Simulation summary

α-Na$_{2}$NpO$_{4}$ by r²SCAN → volume of the unit cell (14 atoms) 190.4 Å³
lead metastannate (I4/mcm) by rSCAN → volume of the unit cell (Z = 4) 266.4 Å³
SnGe (P6$_{3}$/mmc) by PBEsol (remark: doubtful: it relaxed to a cell whose proportions differ from the given one's by over 8%) → volume of the unit cell 100.1 Å³, number of formula units Z 2
beryllium monoxide (P4$_{2}$/mnm) by Tersoff (force field) → volume of the unit cell (Z = 4) 63.47 Å³